DFT results

Compound & Symmetry & Functional & Result \\
\hline
Rb2KAs2Cl9 & P321 & r2SCAN+rVV10 & n(Rb 4p) per atom summed over filled states 6.0; mean energy of the filled rubidium 4p states measured from the valence band edge -9.85 eV; n(K 3p) per atom summed over filled states 6.0; mean energy of the filled potassium 3p states measured from the valence band edge -12.93 eV; n(As 4s) per atom summed over filled states 1.9; mean energy of the filled arsenic 4s states measured from the valence band edge -9.60 eV \\
Sc4CoPt & C2/c & r²SCAN & n(Sc 3d) per atom summed over filled states 1.8; mean energy of the filled scandium 3d states measured from the Fermi level -1.85 eV; n(Co 3d) per atom summed over filled states 8.0; mean energy of the filled cobalt 3d states measured from the Fermi level -2.01 eV; n(Pt 5d) per atom summed over filled states 9.0; mean energy of the filled platinum 5d states measured from the Fermi level -3.99 eV \\
C7H4ClFO & P21/c & r2SCAN+rVV10 & n(Cl 3p) per atom summed over filled states 5.1; mean energy of the filled chlorine 3p states measured from the valence band edge -2.19 eV; n(F 2p) per atom summed over filled states 5.3; mean energy of the filled fluorine 2p states measured from the valence band edge -5.55 eV \\
Mg2FeRh4Sn & P4/mmm & r²SCAN & n(Sn 5p) per atom summed over filled states 2.9; mean energy of the filled tin 5p states measured from the Fermi level -4.16 eV \\
RuIr2Ga4 & I4/mmm & r²SCAN & n(Ru 4d) per atom summed over filled states 7.6; mean energy of the filled ruthenium 4d states measured from the Fermi level -2.67 eV; n(Ir 5d) per atom summed over filled states 8.1; mean energy of the filled iridium 5d states measured from the Fermi level -3.55 eV; n(Ga 4s) per atom summed over filled states 1.0; mean energy of the filled gallium 4s states measured from the Fermi level -8.06 eV \\
Ba2NiRuO6 & P63/mmc & r2SCAN+U & n(Ba 5p) per atom summed over filled states 5.9; mean energy of the filled barium 5p states measured from the Fermi level -10.75 eV; n(Ni 3d) per atom summed over filled states 8.1; mean energy of the filled nickel 3d states measured from the Fermi level -3.62 eV; n(Ru 4d) per atom summed over filled states 5.6; mean energy of the filled ruthenium 4d states measured from the Fermi level -4.33 eV \\
NbSeF9 & R3 & r2SCAN+rVV10 & n(Nb 4d) per atom summed over filled states 2.2; mean energy of the filled niobium 4d states measured from the valence band edge -3.01 eV; n(Se 4p) per atom summed over filled states 1.7; mean energy of the filled selenium 4p states measured from the valence band edge -5.07 eV; n(F 2p) per atom summed over filled states 5.5; mean energy of the filled fluorine 2p states measured from the valence band edge -1.93 eV \\
Ba2PbPuO6 & Fm-3m & r2SCAN+U & n(Pu 6d) per atom summed over filled states 1.5; mean energy of the filled plutonium 6d states measured from the valence band edge -3.55 eV; n(Pu 5f) per atom summed over filled states 4.8; mean energy of the filled plutonium 5f states measured from the valence band edge -1.40 eV; n(O 2p) per atom summed over filled states 4.9; mean energy of the filled oxygen 2p states measured from the valence band edge -2.78 eV \\
TaNb6Rh & Amm2 & r²SCAN & n(Ta 5d) per atom summed over filled states 3.9; mean energy of the filled tantalum 5d states measured from the Fermi level -2.02 eV; n(Nb 4d) per atom summed over filled states 4.2; mean energy of the filled niobium 4d states measured from the Fermi level -1.88 eV; n(Rh 4d) per atom summed over filled states 8.2; mean energy of the filled rhodium 4d states measured from the Fermi level -3.17 eV \\
Ag2Cu(SeO3)2 & C2/m & r2SCAN+U+rVV10 & n(Ag 4d) per atom summed over filled states 9.9; mean energy of the filled silver 4d states measured from the valence band edge -1.89 eV; n(Cu 3d) per atom summed over filled states 9.2; mean energy of the filled copper 3d states measured from the valence band edge -4.04 eV; n(Se 4p) per atom summed over filled states 2.1; mean energy of the filled selenium 4p states measured from the valence band edge -5.61 eV \\
La3AlSi2 & Pnma & r²SCAN & n(Si 3p) per atom summed over filled states 3.0; mean energy of the filled silicon 3p states measured from the Fermi level -2.03 eV \\
VPt12Al3 & P4/mmm & r²SCAN & n(V 3d) per atom summed over filled states 3.7; mean energy of the filled vanadium 3d states measured from the Fermi level -2.37 eV; n(Pt 5d) per atom summed over filled states 8.9; mean energy of the filled platinum 5d states measured from the Fermi level -3.73 eV; n(Al 3p) per atom summed over filled states 2.1; mean energy of the filled aluminum 3p states measured from the Fermi level -5.08 eV \\
Ag6SiO4(SeO4) & I41/amd & r²SCAN & n(Ag 4d) per atom summed over filled states 9.8; mean energy of the filled silver 4d states measured from the Fermi level -3.04 eV; n(Si 3p) per atom summed over filled states 0.9; mean energy of the filled silicon 3p states measured from the Fermi level -5.68 eV; n(Se 4p) per atom summed over filled states 1.4; mean energy of the filled selenium 4p states measured from the Fermi level -7.57 eV \\
Ba6AuP2N & P21/c & r2SCAN+rVV10 & n(N 2p) per atom summed over filled states 4.7; mean energy of the filled nitrogen 2p states measured from the Fermi level -2.01 eV \\
Ca6Bi2AsP & P21/c & r2SCAN+rVV10 & n(As 4p) per atom summed over filled states 5.0; mean energy of the filled arsenic 4p states measured from the valence band edge -1.43 eV; n(P 3p) per atom summed over filled states 5.0; mean energy of the filled phosphorus 3p states measured from the valence band edge -1.58 eV \\
RbU2O6 & Imma & r2SCAN+U & n(Rb 4p) per atom summed over filled states 6.0; mean energy of the filled rubidium 4p states measured from the valence band edge -10.69 eV; n(U 6d) per atom summed over filled states 1.6; mean energy of the filled uranium 6d states measured from the valence band edge -4.00 eV; n(U 5f) per atom summed over filled states 2.4; mean energy of the filled uranium 5f states measured from the valence band edge -2.22 eV \\
Sr2NdSbO6 & P21/c & r²SCAN & n(O 2p) per atom summed over filled states 5.1; mean energy of the filled oxygen 2p states measured from the valence band edge -1.46 eV \\
Sc4InS2 & Cmcm & r²SCAN & n(Sc 3d) per atom summed over filled states 1.9; mean energy of the filled scandium 3d states measured from the Fermi level -2.21 eV; n(In 5s) per atom summed over filled states 1.3; mean energy of the filled indium 5s states measured from the Fermi level -5.69 eV; n(In 5p) per atom summed over filled states 2.8; mean energy of the filled indium 5p states measured from the Fermi level -1.69 eV \\
Ba2InAl & Amm2 & r²SCAN & n(Ba 5p) per atom summed over filled states 6.0; mean energy of the filled barium 5p states measured from the Fermi level -14.22 eV; n(In 5s) per atom summed over filled states 1.4; mean energy of the filled indium 5s states measured from the Fermi level -5.20 eV; n(In 5p) per atom summed over filled states 2.9; mean energy of the filled indium 5p states measured from the Fermi level -1.35 eV \\
VAsO2 & C2/m & r2SCAN+U & n(V 3d) per atom summed over filled states 3.1; mean energy of the filled vanadium 3d states measured from the Fermi level -3.12 eV; n(As 4s) per atom summed over filled states 1.8; mean energy of the filled arsenic 4s states measured from the Fermi level -10.24 eV; n(As 4p) per atom summed over filled states 2.4; mean energy of the filled arsenic 4p states measured from the Fermi level -4.12 eV \\
SrIr2Al9 & P6/mmm & r²SCAN & n(Ir 5d) per atom summed over filled states 8.2; mean energy of the filled iridium 5d states measured from the Fermi level -4.17 eV; n(Al 3p) per atom summed over filled states 2.2; mean energy of the filled aluminum 3p states measured from the Fermi level -3.73 eV \\
MnZrNbO6 & P42nm & r2SCAN+U & n(Mn 3d) per atom summed over filled states 4.9; mean energy of the filled manganese 3d states measured from the valence band edge -3.75 eV; n(Zr 4d) per atom summed over filled states 1.7; mean energy of the filled zirconium 4d states measured from the valence band edge -4.20 eV; n(Nb 4d) per atom summed over filled states 2.5; mean energy of the filled niobium 4d states measured from the valence band edge -4.65 eV \\
YCu4Sn & F-43m & r²SCAN & n(Y 4d) per atom summed over filled states 2.4; mean energy of the filled yttrium 4d states measured from the Fermi level -3.61 eV; n(Cu 3d) per atom summed over filled states 9.7; mean energy of the filled copper 3d states measured from the Fermi level -3.76 eV; n(Sn 5s) per atom summed over filled states 1.4; mean energy of the filled tin 5s states measured from the Fermi level -8.35 eV \\
TaAsO4 & C2/m & r2SCAN+rVV10 & n(Ta 5d) per atom summed over filled states 2.3; mean energy of the filled tantalum 5d states measured from the valence band edge -4.14 eV; n(As 4s) per atom summed over filled states 1.4; mean energy of the filled arsenic 4s states measured from the valence band edge -6.51 eV; n(As 4p) per atom summed over filled states 1.7; mean energy of the filled arsenic 4p states measured from the valence band edge -3.57 eV \\